Simulation summary

Formula, Space group, Functional, Result
SnPt6La2B, #166, r2SCAN, shortest Pt–B distance 2.10 Å; shortest Pt–Sn distance 2.68 Å; shortest La–Pt distance 3.06 Å
FeCoGe2O6, #15, r²SCAN+U, shortest Ge–O distance 1.72 Å; shortest Co–O distance 2.03 Å; shortest Fe–O distance 2.09 Å
ZrLa2O5, #62, r2SCAN, shortest Zr–O distance 2.05 Å; shortest La–O distance 2.31 Å
MnMgK2F6, #123, r²SCAN+U, shortest Mg–F distance 1.97 Å; shortest Mn–F distance 2.05 Å; shortest K–F distance 2.89 Å
CoNa5O2Se, #123, r2SCAN, shortest Co–O distance 1.74 Å; shortest Na–O distance 2.28 Å; shortest Na–Se distance 3.09 Å
Co2Fe3P6TeO24, P1, r²SCAN+U, shortest P–O distance 1.50 Å; shortest Fe–O distance 1.93 Å; shortest Te–O distance 2.04 Å; shortest Co–O distance 2.08 Å
NdPS4, I41/acd, r2SCAN, shortest P–S distance 2.04 Å; shortest Nd–S distance 2.91 Å
Au8Ca3Ge3, #12, r2SCAN, shortest Au–Ge distance 2.49 Å; shortest Ca–Au distance 3.07 Å
Pt3CuSn, C2/c, r2SCAN, shortest Pt–Cu distance 2.64 Å; shortest Pt–Sn distance 2.70 Å
Zn2HfCa, #123, r2SCAN, shortest Hf–Zn distance 2.83 Å; shortest Ca–Zn distance 3.15 Å
SnLa5Se4, #87, r²SCAN+rVV10, shortest La–Se distance 3.07 Å; shortest La–Sn distance 3.09 Å
K3MnO4, I-42m, r²SCAN+U, shortest Mn–O distance 1.70 Å; shortest K–O distance 2.58 Å
silver aluminum diselenide, #84, r²SCAN+rVV10, shortest Al–Se distance 2.41 Å; shortest Ag–Se distance 2.50 Å
K2Ni(CO3)2·4H2O, #14, r²SCAN+U+rVV10, shortest H–O distance 0.98 Å; shortest C–O distance 1.28 Å; shortest Ni–O distance 2.05 Å; shortest K–O distance 2.67 Å
Ru4La3P4, #71, r2SCAN, shortest Ru–P distance 2.36 Å; shortest La–P distance 3.05 Å
Cd4Te3Se, P-43m, r²SCAN+rVV10, shortest Cd–Se distance 2.68 Å; shortest Cd–Te distance 2.81 Å
AuNiCa, #74, r2SCAN, closest Ni–Ni contact distance 2.61 Å; shortest Ni–Au distance 2.65 Å; shortest Ca–Ni distance 2.98 Å
CoTi5Sb3, #193, r2SCAN, shortest Ti–Co distance 2.50 Å; closest Ti–Ti contact distance 2.71 Å; shortest Ti–Sb distance 2.79 Å
MnMgCs2F6, #160, r²SCAN+U, shortest Mg–F distance 1.98 Å; shortest Mn–F distance 2.10 Å; shortest Cs–F distance 3.01 Å
CuIrSr6, #12, r²SCAN+rVV10, shortest Sr–Ir distance 2.91 Å; shortest Sr–Cu distance 3.07 Å
SrReH9, P63/mmc, r2SCAN, shortest Re–H distance 1.65 Å; shortest Sr–H distance 2.62 Å
ZnAgMg2, #123, r2SCAN, shortest Mg–Ag distance 2.84 Å; shortest Mg–Zn distance 2.84 Å
C14H13Cl2NO4, #2, r²SCAN+rVV10, shortest H–O distance 0.99 Å; shortest H–N distance 1.02 Å; shortest C–H distance 1.08 Å; shortest C–O distance 1.21 Å; closest C–C contact distance 1.33 Å; shortest C–N distance 1.46 Å
HgMnGa4S8, P-4, r2SCAN, shortest Ga–S distance 2.28 Å; shortest Mn–S distance 2.44 Å; shortest Hg–S distance 2.55 Å
InRbCs2Sb2, #72, r²SCAN+rVV10, shortest In–Sb distance 2.93 Å; shortest Rb–Sb distance 3.60 Å; shortest Cs–Sb distance 3.77 Å
TiIn3Cl6, #14, r²SCAN+U+rVV10, shortest Ti–Cl distance 2.40 Å; shortest In–Cl distance 2.94 Å
BaSr5Ca6, C2/m, r2SCAN, closest Ca–Ca contact distance 4.11 Å; shortest Ba–Sr distance 4.13 Å; closest Sr–Sr contact distance 4.13 Å
RuTb7I12, #148, r²SCAN+rVV10, shortest Tb–Ru distance 2.67 Å; shortest Tb–I distance 3.04 Å
AlFeMn2O6, #1, r²SCAN+U, shortest Al–O distance 1.86 Å; shortest Mn–O distance 1.89 Å; shortest Fe–O distance 1.94 Å
C16H8Br2N2, Cc, r²SCAN+rVV10, shortest C–H distance 1.08 Å; shortest C–N distance 1.16 Å; closest C–C contact distance 1.34 Å; shortest C–Br distance 1.87 Å
GaZn5Ba6, #65, r2SCAN, shortest Ba–Zn distance 3.49 Å; shortest Ba–Ga distance 3.52 Å
EuNaP2S6, #2, r2SCAN, shortest P–S distance 2.01 Å; shortest Na–S distance 2.86 Å; shortest Eu–S distance 2.89 Å